compound & theory & remark & result & experiment \\
\hline
InAsP (6.25% P)–InAlAs (37.5% In) heterointerface (substrate: InP(001)) & HSE06 with spin–orbit coupling & - & electron barrier from the first layer into the second 0.832 eV; hole barrier from the first layer into the second 0.391 eV; computed first layer's gap 0.388 eV; computed second layer's gap 1.61 eV & - \\
Al0.0625Ga0.9375As/In0.25Ga0.75As on GaAs(001) & HSE06 with spin–orbit coupling & - & electron barrier from the first layer into the second -0.280 eV; hole barrier from the first layer into the second -0.144 eV; computed first layer's gap 1.373 eV; computed second layer's gap 0.950 eV & - \\
InGaAs (31.25% In)–AlAsSb (18.75% Sb) heterointerface (substrate: In$_{0.25}$Ga$_{0.75}$As(001)) & HSE06 with spin–orbit coupling & - & electron barrier from the first layer into the second 0.540 eV; hole barrier from the first layer into the second 0.298 eV; computed first layer's gap 0.809 eV; computed second layer's gap 1.65 eV & - \\
AlGaSb (12.5% Al)–InGaAs (50% In) heterointerface (substrate: AlP$_{0.375}$Sb$_{0.625}$(001)) & HSE06 with spin–orbit coupling & - & electron barrier from the first layer into the second -0.861 eV; hole barrier from the first layer into the second 0.742 eV; computed first layer's gap 0.739 eV; computed second layer's gap 0.620 eV & - \\
GaAsP (25% P)–InGaP (43.75% In) heterointerface (substrate: In$_{0.4375}$Ga$_{0.5625}$P(001)) & HSE06 with spin–orbit coupling & - & electron barrier from the first layer into the second 0.049 eV; hole barrier from the first layer into the second 0.389 eV; computed first layer's gap 1.556 eV; computed second layer's gap 1.994 eV & - \\
InGaAs (81.25% In)–InAlAs (62.5% In) heterointerface (substrate: InP(001)) & HSE06 with spin–orbit coupling & - & electron barrier from the first layer into the second 0.475 eV; hole barrier from the first layer into the second 0.252 eV; computed first layer's gap 0.421 eV; computed second layer's gap 1.15 eV & - \\
InAs/AlAs0.125Sb0.875 on InAs(110) & HSE06 with spin–orbit coupling & - & electron barrier from the first layer into the second 1.35 eV; hole barrier from the first layer into the second -0.162 eV; computed first layer's gap 0.300 eV; computed second layer's gap 1.49 eV & - \\
InGaP (68.75% In)–InGaAs (18.75% In) heterointerface (substrate: GaAs(001)) & HSE06 with spin–orbit coupling & - & electron barrier from the first layer into the second -0.176 eV; hole barrier from the first layer into the second -0.460 eV; computed first layer's gap 1.670 eV; computed second layer's gap 1.035 eV & - \\
AlGaAs (87.5% Al)–Ge heterointerface (substrate: Ge(110)) & HSE06 with spin–orbit coupling & this method failed a lab check: barrier for electrons & electron barrier from the first layer into the second -0.075 eV & - \\
CdSTe (12.5% Te)–ZnMgSe (18.75% Zn) heterointerface (substrate: InP(001)) & HSE06 with spin–orbit coupling & - & electron barrier from the first layer into the second 1.067 eV; hole barrier from the first layer into the second 0.527 eV; computed first layer's gap 1.626 eV; computed second layer's gap 3.220 eV & - \\
CaSnO$_3$–K$_{0.5}$Ag$_{0.5}$Ta$_{0.25}$Nb$_{0.75}$O$_3$ heterointerface (substrate: K$_{0.5}$Ag$_{0.5}$Ta$_{0.25}$Nb$_{0.75}$O$_3$(001)) & a dielectric-dependent hybrid with spin–orbit coupling & this method failed a lab check: barrier for electrons & electron barrier from the first layer into the second -1.143 eV & - \\
Sr0.5Pb0.5Hf0.25Ti0.75O3/LaScO3 on Sr0.5Pb0.5Hf0.25Ti0.75O3(001) & a dielectric-dependent hybrid with spin–orbit coupling & this method failed a lab check: barrier for electrons & electron barrier from the first layer into the second 2.690 eV & - \\
SiGe (90.625% Ge)–GaAsSb (25% Sb) heterointerface (substrate: In$_{0.125}$Ga$_{0.875}$As(110)) & HSE06 with spin–orbit coupling & this method failed a lab check: barrier for electrons & electron barrier from the first layer into the second 0.125 eV & - \\
PbSnO3/PbSn0.5Ti0.5O3 on PbSn0.5Ti0.5O3(001) & a dielectric-dependent hybrid with spin–orbit coupling & this method failed a lab check: barrier for electrons & electron barrier from the first layer into the second 0.477 eV & - \\
In0.125Al0.375Ga0.5As0.125Sb0.875/AlSb on InAs(001) & HSE06 with spin–orbit coupling & - & electron barrier from the first layer into the second 0.228 eV; hole barrier from the first layer into the second 0.238 eV; computed first layer's gap 0.954 eV; computed second layer's gap 1.419 eV & - \\
GaSb/Al0.8125Ga0.1875As0.125Sb0.875 on GaSb(001) & HSE06 with spin–orbit coupling & - & electron barrier from the first layer into the second 0.418 eV; hole barrier from the first layer into the second 0.418 eV; computed first layer's gap 0.589 eV; computed second layer's gap 1.425 eV & - \\
SrSnO$_3$–CaSnO$_3$ heterointerface (substrate: CaSnO$_3$(001)) & a dielectric-dependent hybrid with spin–orbit coupling & this method failed a lab check: barrier for electrons & electron barrier from the first layer into the second 0.453 eV & - \\
CdSe0.375Te0.625/Zn0.1875Cd0.8125Se0.25Te0.75 on Cd0.5625Mg0.4375Te(001) & HSE06 with spin–orbit coupling & - & electron barrier from the first layer into the second 0.129 eV; hole barrier from the first layer into the second -0.0918 eV; computed first layer's gap 1.08 eV; computed second layer's gap 1.12 eV & - \\
HgCdS (68.75% Hg)–ZnCdSe (56.25% Zn) heterointerface (substrate: Hg$_{0.25}$Cd$_{0.75}$S(001)) & HSE06 with spin–orbit coupling & - & electron barrier from the first layer into the second 1.030 eV; hole barrier from the first layer into the second -0.057 eV; computed first layer's gap 0.811 eV; computed second layer's gap 1.784 eV & - \\
β-Ga$_2$O$_3$–β-AlIn$_{0.25}$Ga$_{0.75}$O$_3$ heterointerface (substrate: β-AlIn$_{0.25}$Ga$_{0.75}$O$_3$($\bar{2}$01)) & a dielectric-dependent hybrid with spin–orbit coupling & - & electron barrier from the first layer into the second 0.644 eV; computed first layer's gap 5.10 eV; computed second layer's gap 5.77 eV & - \\
In0.5Al0.5As0.5625P0.4375/In0.375Ga0.625As on In0.75Al0.25P(001) & HSE06 with spin–orbit coupling & - & electron barrier from the first layer into the second -0.673 eV; hole barrier from the first layer into the second -0.474 eV; computed first layer's gap 1.906 eV; computed second layer's gap 0.759 eV & - \\
Cd$_{0.4375}$Mg$_{0.5625}$S$_{0.0625}$Te$_{0.9375}$–CdTe heterointerface (substrate: CdTe(001)) & HSE06 with spin–orbit coupling & - & electron barrier from the first layer into the second -0.447 eV; hole barrier from the first layer into the second -0.349 eV; computed first layer's gap 2.063 eV; computed second layer's gap 1.266 eV & - \\
AgTaO$_3$–Ba$_{0.5}$Sr$_{0.5}$Sn$_{0.75}$Ge$_{0.25}$O$_3$ heterointerface (substrate: PrScO$_3$(001)) & a dielectric-dependent hybrid with spin–orbit coupling & this method failed a lab check: barrier for electrons & electron barrier from the first layer into the second -0.796 eV & - \\
InGaAs (87.5% In)–MgSeTe (6.25% Te) heterointerface (substrate: GaSb(110)) & HSE06 with spin–orbit coupling & this method failed a lab check: barrier for electrons & electron barrier from the first layer into the second 1.293 eV & - \\
AlAs0.5Sb0.5/GaP0.5Sb0.5 on InP(001) & HSE06 with spin–orbit coupling & - & electron barrier from the first layer into the second -0.149 eV; hole barrier from the first layer into the second -0.350 eV; computed first layer's gap 1.566 eV; computed second layer's gap 1.067 eV & - \\
Si0.3125Ge0.6875/Si0.875Sn0.125 on Ge(001) & HSE06 with spin–orbit coupling & - & electron barrier from the first layer into the second -0.331 eV; computed first layer's gap 0.753 eV & - \\
AlGaN (25% Al)–GaN heterointerface (substrate: ZnO(0001)) & HSE06 with spin–orbit coupling & - & electron barrier from the first layer into the second -0.271 eV; computed first layer's gap 3.445 eV; computed second layer's gap 3.036 eV & the interface of GaN with Al0.25Ga0.75N: conduction band offset = 0.36 eV (in size) \\
In0.1875Al0.8125P/Al0.875Ga0.125As on GaAs(001) & HSE06 with spin–orbit coupling & - & electron barrier from the first layer into the second 0.310 eV; hole barrier from the first layer into the second -0.384 eV; computed first layer's gap 2.039 eV; computed second layer's gap 1.965 eV & - \\
CdSeTe (37.5% Te)–CdSe heterointerface (substrate: MgS$_{0.3125}$Te$_{0.6875}$(001)) & HSE06 with spin–orbit coupling & - & electron barrier from the first layer into the second -0.180 eV; hole barrier from the first layer into the second 0.390 eV; computed first layer's gap 1.118 eV; computed second layer's gap 1.328 eV & - \\
GaAsSb (75% Sb)–AlAs heterointerface (substrate: In$_{0.275}$Al$_{0.725}$As(110)) & HSE06 with spin–orbit coupling & - & electron barrier from the first layer into the second 0.0684 eV; hole barrier from the first layer into the second 1.37 eV; computed first layer's gap 0.467 eV; computed second layer's gap 1.90 eV & - \\
InGaP (50% In)–In$_{0.1875}$Al$_{0.75}$Ga$_{0.0625}$P heterointerface (substrate: GaAs(001)) & HSE06 with spin–orbit coupling & - & electron barrier from the first layer into the second -0.273 eV; hole barrier from the first layer into the second 0.332 eV; computed first layer's gap 1.94 eV; computed second layer's gap 2.00 eV & - \\
InAs/In0.5625Al0.4375As0.6875Sb0.3125 on InAs(001) & HSE06 with spin–orbit coupling & - & electron barrier from the first layer into the second 0.675 eV; hole barrier from the first layer into the second -0.092 eV; computed first layer's gap 0.300 eV; computed second layer's gap 0.882 eV & - \\